When WAuNi2 (I-4m2) is calculated with r²SCAN, the unit cell volume (Z = 2) is 106.4 Å³.
We ran PBE+D3(BJ) on gallium(II) sulfide (GaS) (R3m) and found that its unit cell volume (hexagonal axes) is 260.0 Å³ and its number of formula units Z is 6.
We ran r²SCAN on Rb2SiBrI5 (I4mm) and found that its unit cell volume (18 atoms) is 718.0 Å³ and its volume per atom is 39.89 Å³.
We ran PET-MAD-S 1.6 (machine-learned potential) on Mg5In2 (C2/m) (remark: doubtful) and found that its unit cell volume (Z = 4) is 641.1 Å³.
We ran vdW-DF-cx on NbWS2Se2 (P-6m2) and found that its unit cell volume (Z = 1) is 118.3 Å³ and its volume per atom is 19.72 Å³.
When Al4P3As (Amm2) is calculated with PET-OMat-S (machine-learned potential), the unit cell volume is 344.1 Å³, the number of formula units Z is 2 and the volume per atom is 21.51 Å³.
When MnCrOs2O5F3 (Pmn21) is calculated with r²SCAN, the unit cell volume is 268.1 Å³ and the number of formula units Z is 2.
When RuBiPb (Fdd2) is calculated with r²SCAN, the unit cell volume (48 atoms) is 1171 Å³ and the volume per atom is 24.40 Å³.
When MgAl2B28 (P1) is calculated with HSE, the unit cell volume is 481.1 Å³ and the number of atoms in the cell is 62.
We ran r²SCAN+rVV10 on LiSiB (F-43m) and found that its unit cell volume is 124.0 Å³ and its number of formula units Z is 4.
We ran GGA-PBE on MnCo2B (Fm-3m) and found that its unit cell volume is 153.8 Å³ and its number of atoms in the cell is 16.
We ran MACE-MPA-0 (machine-learned potential) on SnGe3O8 (C2) and found that its unit cell volume is 415.9 Å³ and its number of formula units Z is 2.
We ran DFT-LDA on Hf2NO (R-3m) and found that its unit cell volume (hexagonal axes) is 134.1 Å³ and its number of formula units Z is 3.
We ran optB88-vdW on La2TeS (R-3m) and found that its unit cell volume (hexagonal axes) is 354.4 Å³, its number of formula units Z is 3 and its volume per atom is 29.53 Å³.
When ordered Cd0.5Hg0.5S0.5Te0.5 (Pmm2) is calculated with Stillinger-Weber (force field), the unit cell volume (8 atoms) is 232.1 Å³ and the volume per atom is 29.02 Å³.
We ran r²SCAN on Ni3InAs (Pbcm) and found that its unit cell volume is 273.4 Å³ and its number of formula units Z is 4.
When plutonium monoantimonide (PuSb) (P63/mmc) is calculated with TM, the unit cell volume (4 atoms) is 120.8 Å³.
When cobalt monocarbide (CoC) (Cmcm) is calculated with r²SCAN+rVV10, the unit cell volume is 65.44 Å³ and the number of atoms in the cell is 8.
We ran GGA-PBE on ordered Cd0.5Zn0.5S (F-43m) and found that its unit cell volume (64 atoms) is 1476 Å³.
When magnesium chlorite (Mg(ClO2)2) (Ccce) is calculated with r²SCAN+rVV10, the unit cell volume is 357.0 Å³ and the number of atoms in the cell is 28.
We ran r²SCAN+rVV10 on D019 Ti3In (P63/mmc) and found that its unit cell volume is 144.9 Å³, its number of atoms in the cell is 8 and its volume per atom is 18.11 Å³.
We ran PET-OMat-S (machine-learned potential) on MgIr3 (Imm2) and found that its unit cell volume is 117.7 Å³ and its number of atoms in the cell is 8.
When RuPt2CuAl2 (P-4m2) is calculated with mBEEF, the unit cell volume (6 atoms) is 97.65 Å³ and the volume per atom is 16.27 Å³.
When cubic hafnium oxide (Fm-3m) is calculated with DFT-LDA (remark: doubtful), the unit cell volume is 123.9 Å³ and the number of atoms in the cell is 12.
We ran GGA-PBEsol on IrCu5 (R32) and found that its unit cell volume (hexagonal axes, Z = 3) is 214.7 Å³ and its volume per atom is 11.93 Å³.
When zinc-blende gallium bismuthide is calculated with r²SCAN, the unit cell volume is 256.4 Å³ and the number of formula units Z is 4.
We ran HSE on Y2Sc3In2N7 (R3m) and found that its unit cell volume (hexagonal axes) is 526.5 Å³ and its number of formula units Z is 3.
We ran GGA-PBE on HgZnSe2 (R3m) and found that its unit cell volume (hexagonal axes) is 323.8 Å³ and its number of formula units Z is 3.
We ran r²SCAN on CsZn2 (Imma) and found that its unit cell volume is 456.8 Å³ and its number of atoms in the cell is 12.
When TaS4 (P4/mcc) is calculated with GGA-PBEsol, the unit cell volume (10 atoms) is 181.9 Å³.
When BiAl2Te2 (P-3m1) is calculated with r²SCAN+D4, the unit cell volume is 335.1 Å³ and the number of atoms in the cell is 10.
When Co2In2SnSb (R3m) is calculated with MACE-MPA-0 (machine-learned potential), the unit cell volume (hexagonal axes) is 353.8 Å³ and the number of atoms in the cell is 18.